Calculated properties

When ordered Mg₀.₅Zn₀.₅Se (#166) is calculated with AM05, the cell volume V (hexagonal axes, 12 atoms) is 232.5 Å³.

We ran PBEsol on ZnSe (P42/mnm) and found that its cell volume V is 188.3 Å³, its number of formula units Z is 4 and its volume per atom is 23.54 Å³.

We ran PET-OMat-S (machine-learned potential) on AgSbSe₂ (#166) and found that its cell volume V (hexagonal axes) is 290.1 Å³ and its number of formula units Z is 3.

When Sr2(AsO4)Cl (P21/c) is calculated with r²SCAN, the cell volume V (32 atoms) is 622.4 Å³.

We ran PET-MAD-S 1.6 (machine-learned potential) on ordered Cd₀.₁₂₅Hg₀.₁₂₅Zn₀.₇₅Se (#156) and found that its cell volume V is 388.5 Å³ and its number of atoms in the cell is 16.

We ran PBEsol on SrScSi (#129) and found that its cell volume V (Z = 2) is 157.7 Å³.

We ran vdW-DF3-opt2 on CsNb₂Te₄ (#25) and found that its cell volume V (7 atoms) is 231.8 Å³.

We ran PBEsol on PbSi₆C₂Ge₅ (#160) and found that its cell volume V (hexagonal axes) is 805.8 Å³ and its number of atoms in the cell is 42.

When Pt₃Al (#139) is calculated with EAM (force field), the cell volume V is 119.9 Å³, the number of formula units Z is 2 and the volume per atom is 14.99 Å³.

We ran LDA on cubic MoC (Fm-3m) and found that its cell volume V is 80.38 Å³ and its number of formula units Z is 4.

When Fe₃Zn (#223) is calculated with PBE, the cell volume V (Z = 2) is 97.68 Å³.

We ran SevenNet-0+D3(BJ) (machine-learned potential) on C₁₂H₃₂N₂S₉ (#5) and found that its cell volume V (110 atoms) is 1179 Å³.